Y₃Bi₅O₁₂ in No. 217 by r²SCAN → principal component of the electric field gradient at the yttrium site -9.17 ×10²¹ V/m², Y-site field-gradient asymmetry parameter 0.00
TiCrAlC in No. 186 by r²SCAN → principal component of the electric field gradient at the carbon site 0.18 ×10²¹ V/m², C-site field-gradient asymmetry parameter 0.89